DFT results

Formula; Space group; Case; Method; Remark; Result
rhombohedral Yb2Zn17; R-3m; -; r2SCAN; -; "color coordinate L* 83; CIELAB a* 0.00; CIE 1976 b* coordinate -5; CIELAB chroma C* 5"
Sr2V2O7; C2/m; La on Sr's site; r²SCAN with HSE06 band edges; -; "(0/+) thermodynamic transition level above the valence band edge 4.03 eV; (0/+) thermodynamic transition level below the conduction band edge 0.86 eV"
tetragonal NaCaAsO4; I-4; -; PET-OMat-S+D3(BJ) (machine-learned potential); without LO-TO splitting; maximum zone-center phonon frequency (no LO-TO splitting) 787 cm-1
2H-WSe2; P63/mmc; Cl_{Se}-Ta_{W}; r2SCAN; -; pair binding energy for Cl_{Se}[+] + Ta_{W}[-] → (Cl_{Se}-Ta_{W})[0] (energy cost of separating the pair) 0.67 eV
orthorhombic Ag2SnSe2S; Cmc21; Sb_{Sn} center; r²SCAN+rVV10 with HSE06 band edges; further charges may be stable; "zero-phonon line for electron capture in charge state +1 0.51 eV; lattice relaxation energy for electron capture by the +1 charge state 0.37 eV; avg. phonon energy (e⁻ capture at q = +1) 24 meV; classical barrier for nonradiative electron capture in the +1 charge state 0.01 eV"
trigonal Ac3Mg2TaO9; P-3m1; -; r²SCAN shifted to the HSE06 gap; -; "static index of refraction (electronic only) 2.05; ε_inf 4.21; refractive index at a wavelength of 589 nm 2.09; birefringence in the long-wavelength limit 0.022; birefringence at 589 nm 0.023; constringence 40"
monoclinic VOBrCl; C2; -; r²SCAN+U+rVV10; -; "me*[010] 0.72 m₀; electron effective mass me* along the c direction 34 m₀"
cubic SrLaCoH6; F-43m; Va_{Co}[0] center, simulation box of 36 atoms; r²SCAN-L; doubtful; net spin magnetization integrated over the cell 4.973 μ_B
ZrNI; -; atomically thin sheet; PBEsol+U; -; E_vac − E_VBM 5.78 eV
cubic VMnFe2; Fm-3m; -; r2SCAN; -; ΔEf -0.01 eV per atom
alpha-GeS; -; Ga_{Ge} center; DD-RSH-CAM; -; "(0/+) thermodynamic transition level above the valence band edge 0.49 eV; (0/+) thermodynamic transition level below the conduction band edge 1.15 eV; (-/0) thermodynamic transition level above the valence band edge 0.74 eV; (-/0) thermodynamic transition level below the conduction band edge 0.91 eV"
hexagonal InS; P63/mmc; -; r²SCAN+rVV10; -; energy separation ΔE to the next valence band 1.03 eV
zinc-blende BN; -; Cl interstitial migration, q = +1; r2SCAN; this method missed its lab check; ΔEm for three-dimensional migration 2.88 eV
Ba4PtIn; P21/m; -; r2SCAN; -; DOS at EF with SOC 0.87 per eV per atom
monoclinic KTl2PuBr6; P21/c; -; r²SCAN+U; -; V/N 37.0 A^3/atom
monoclinic Mg8Ir2Bi; Cm; -; r2SCAN; -; "average atomic basin volume of magnesium from Bader analysis 7.3 Å^3; average atomic basin volume of iridium from Bader analysis 54.6 Å^3; average atomic basin volume of bismuth from Bader analysis 50.3 Å^3"
WMoSe4; P-6m2; holes; HSE06 + SOC; -; "(S²σ/τ)_max at T = 300 K 6.3 ×10¹⁰ W/(m K² s); (S²σ/τ)_max at T = 600 K 14 ×10¹⁰ W/(m K² s); (S²σ/τ)_max at T = 900 K 22 ×10¹⁰ W/(m K² s)"
monoclinic Ge2ON2; Cc; -; r2SCAN; -; "energy above the convex hull 36 meV/atom; crystal binding energy relative to isolated atoms 4.66 eV per atom; volumetric mass density 4.74 g/cc"
orthorhombic La3TiN4; Pmn21; -; r2SCAN; -; "average net Bader charge per La atom 1.69 e; average net Bader charge per Ti atom 1.94 e; average net Bader charge per N atom -1.75 e"
tetragonal AgCd2AlS4; I-42m; Cd_{Al} center; HSE06; further charges may be stable; "(0/+) thermodynamic transition level above the valence band edge 0.02 eV; (0/+) thermodynamic transition level below the conduction band edge 2.45 eV; (-/0) thermodynamic transition level above the valence band edge 0.44 eV; (-/0) thermodynamic transition level below the conduction band edge 2.03 eV"
Rb2Sc2PaTe6; C2/m; -; r²SCAN+rVV10; -; magnetic moment at the Pa site 1.05 μ_B
FePd2Ag; R3m; -; r2SCAN; -; "ε1 at 633 nm -6.6; imaginary dielectric function ε2(633 nm) 17"
orthorhombic TaTe2; Fmm2; -; r²SCAN+rVV10; -; "principal component of the electric field gradient at the tantalum site -20.0 ×10²¹ V/m²; Ta-site field-gradient asymmetry parameter 0.07; Ta quadrupolar coupling magnitude 1532 MHz; highest Ta NQR frequency 328 MHz; principal component of the electric field gradient at the tellurium site -11.8 ×10²¹ V/m²; Te-site field-gradient asymmetry parameter 0.08"
monoclinic Zn3TeSe2; Cc; Li_{Zn} center, 4a position (0.02, 0.24, 0.5), optimal growth conditions for forming this defect; r²SCAN+rVV10 with HSE06 band edges; -; defect formation energy at mid-gap 0.03 eV
orthorhombic Tl2TiO3; Pnma; conduction-band electrons; r²SCAN + SOC; -; "absolute Seebeck coefficient S(T = 900 K) at doping level N = 1e+18 cm⁻³ -579 μV/K; absolute Seebeck coefficient S(T = 900 K) at doping level N = 1e+19 cm⁻³ -383 μV/K; absolute Seebeck coefficient S(T = 900 K) at doping level N = 1e+20 cm⁻³ -210 μV/K; absolute Seebeck coefficient S(T = 900 K) at doping level N = 1e+21 cm⁻³ -94 μV/K"
W; -; -; r2SCAN; -; magnetic moment per atom 0.00 μB per atom
orthorhombic ordered K2ZnGe0.5Si0.5; Amm2; -; r²SCAN shifted to the HSE06 gap; -; "computed absorption onset relative to the band gap 0.37 eV; direct absorption onset at α = 10 μm⁻¹ 2.02 eV; α_direct at λ = 589 nm 18 per μm; η_max of an ideal 0.5 μm thick solar cell (direct transitions only) 17.3 %"
WO2Cl2; Cmcm; -; r²SCAN+rVV10; -; V/N 20.6 A^3/atom
orthorhombic NaRhZrO4; Imma; Va_{Na} center; HSE06; further charges may be stable; "(-/0) thermodynamic transition level above the valence band edge 0.34 eV; (-/0) thermodynamic transition level below the conduction band edge 2.74 eV"
Co2As2O7; Cm; -; r²SCAN+U; -; "phonon cutoff frequency 1010 cm-1; ωLO,max at Γ 1010 cm-1; DOS-weighted average phonon frequency ωav 386 cm-1; Debye temperature from the mean phonon frequency 741 K; maximum phonon gap 211 cm-1; energy of zero-point lattice vibrations 71.8 meV/atom"
rhombohedral NiTeF6; R-3; -; r²SCAN+U; -; "principal component of the electric field gradient at the nickel site -0.175 ×10²¹ V/m²; Ni-site field-gradient asymmetry parameter 0.03; Ni quadrupolar coupling magnitude 0.685 MHz; highest Ni NQR frequency 0.343 MHz; principal component of the electric field gradient at the tellurium site -1.31 ×10²¹ V/m²; Te-site field-gradient asymmetry parameter 0.16"
monoclinic ZnMnF5; P21/c; -; r²SCAN+U; -; "conduction-band effective mass 23° off the bc-plane normal 2.0 m₀; me*[010] 2.7 m₀"